Simulation summary

Compound & Space group & System & Theory & Remark & Result \\
\hline
Sc₂MgCu₃ & P3̄m1 & - & DFT-r2SCAN & - & formation energy per atom -0.2 eV per atom \\
EuGe2-type CaSi₂(0001) surface & - & terminated by half a layer of Ca, with Si beneath & DFT-r2SCAN & - & half the trace of the surface stress tensor (tensile positive) 0.7 N/m \\
Cu3Al & Pmmn & - & DFT-r2SCAN & - & single-axis rms displacement u_rms (Cu, 0 K) 0.042 Å; single-axis rms displacement u_rms (Al, 0 K) 0.050 Å \\
YAlC & Cmcm & conduction electrons & r²SCAN+SOC & The undoped crystal's own electrons and holes change the coefficient by 10 μV/K or more up to 10²¹ per cm³ at 300 K, up to 10²¹ at 600 K and up to 10²¹ at 900 K, and the second set's often at heavier doping and lower temperature too. Those values hang on the overlap, and on giving electrons and holes the same relaxation time. r2SCAN can close a real gap. HSE06 gives these bands no gap & (S²σ/τ)_max at T = 300 K 1.3 ×10¹⁰ W/(m K² s); (S²σ/τ)_max at T = 600 K 3.5 ×10¹⁰ W/(m K² s); (S²σ/τ)_max at T = 900 K 5.4 ×10¹⁰ W/(m K² s) \\
Mg₇Si₄O₁₄(OH)₂ & C2 & - & optB86b-vdW & in the model cell's axes, which needn't be the real crystal's & C11 252 GPa; C12 64.9 GPa; C13 85.5 GPa; C33 273 GPa; C44 87.2 GPa; C66 82.1 GPa \\
Ba₃SiO₅ & P4̄3m & - & r²SCAN shifted to the HSE06 gap & - & energy at which direct absorption first reaches 10 per micrometre 6.19 eV; direct contribution to the absorption coefficient at 589 nm 0.00 per μm; ideal PCE at 0.5 μm absorber thickness (direct transitions only) 0.0 % \\
K₂Mn₂US₆ & C2/m & - & DFT-r2SCAN & - & Fermi-level density of states 0.15 per eV per atom \\
MnAl₂I₆Cl₂ & C2/m & - & r²SCAN+U+rVV10 & - & formation energy per atom -1.0 eV per atom \\